DFT results

According to PET-OMat-S (machine-learned potential), HfTi2Fe3Ir3Ga3 (space group Imm2, orthorhombic) has a volume of the unit cell of 335.1 Å³, a number of formula units Z of 2 and a volume per atom of 13.96 Å³.
According to DFT (PBEsol), Rb2MnBr4 (space group I4/mmm) (remark: not the ground state) has a unit cell volume (14 atoms) of 467.1 Å³ and a volume per atom of 33.37 Å³.
At the DFT (PBEsol) level, Sc3InGa2Al4N10 (space group C2, monoclinic) shows a volume of the unit cell of 486.8 Å³ and a number of atoms in the cell of 40.
According to r2SCAN meta-GGA, IrZn3 (space group I4/mmm, tetragonal) has a unit cell volume of 108.6 Å³ and a number of formula units Z of 2.
According to SOGGA, SrAc2S2H4 (space group I4/mmm, tetragonal) has a unit-cell volume (Z = 2) of 326.9 Å³ and a volume per atom of 18.16 Å³.
According to DFT-LDA, LaFe2Ge (space group P6_3/mmc, hexagonal) has a volume of the unit cell (8 atoms) of 142.1 Å³ and a volume per atom of 17.76 Å³.
At the PET-OMAD-S (machine-learned potential) level, Sc2SbS (space group Pmmn, orthorhombic) shows a unit-cell volume of 168.6 Å³ and a number of atoms in the cell of 8.
According to DFT (PBEsol), MgZnS2 (space group Cm) has a volume of the unit cell (24 atoms) of 499.4 Å³.
According to MS2, FeB-type LaSi (space group Pnma) has a unit cell volume of 201.8 Å³, a number of atoms in the cell of 8 and a volume per atom of 25.22 Å³.
At the PET-OMat-S (machine-learned potential) level, Ni9Ga3B2C (space group P-3m1, trigonal) shows a volume of the conventional unit cell (Z = 1) of 164.7 Å³ and a volume per atom of 10.98 Å³.
According to HSE06+D3, Na2PdO2 (space group Cmc2_1, orthorhombic) has a unit cell volume (Z = 4) of 243.8 Å³.
According to r2SCANh, Mg4ZnS4Te (space group Imm2) has a cell volume V of 477.2 Å³, a number of formula units Z of 2 and a volume per atom of 23.86 Å³.
According to DFT (PBEsol), Sn2As2O7 (space group P2_1/c, monoclinic) has a conventional cell volume (22 atoms) of 367.6 Å³ and a volume per atom of 16.71 Å³.
At the r2SCAN meta-GGA level, SmYbS3 (space group Cmcm, orthorhombic) shows a unit cell volume of 457.2 Å³ and a number of atoms in the cell of 20.
According to r2SCAN+rVV10, CaGe5(P2Se6)3 (space group Pc, monoclinic) has a volume of the conventional unit cell of 1501 Å³, a number of formula units Z of 2 and a volume per atom of 25.02 Å³.
According to DFT (PBEsol), SnO2 (space group Fd-3m) has a conventional cell volume (Z = 16) of 718.9 Å³ and a volume per atom of 14.98 Å³.
At the DFT-LDA level, anatase TiO2 (space group I41/amd) shows a cell volume V of 132.3 Å³ and a number of atoms in the cell of 12.
According to r2SCAN meta-GGA, TiNb (space group Fd-3m, cubic) has a cell volume V (16 atoms) of 280.5 Å³.
According to r2SCANh, Ca8Ge7VO24 (space group P-1) has a unit cell volume of 412.4 Å³ and a number of formula units Z of 1.
According to EAM (force field), Pd3Fe (space group R-3m, rhombohedral) has a unit-cell volume (hexagonal axes) of 168.4 Å³ and a number of formula units Z of 3.
At the vdW-DF-C09 level, SrAuAs (space group P6_3/mmc, hexagonal) shows a unit cell volume (6 atoms) of 144.4 Å³.
At the r2SCAN meta-GGA level, MgBe2As2 (space group P-3m1, trigonal) shows a unit cell volume (Z = 1) of 79.35 Å³.
At the r2SCAN meta-GGA level, Pd3Pt4Ag2 (space group P3m1, trigonal) shows a unit cell volume of 141.4 Å³ and a number of formula units Z of 1.
According to PET-OMat-S (machine-learned potential), MgGa2GeN4 (space group I-4, tetragonal) has a volume of the conventional unit cell (16 atoms) of 190.2 Å³.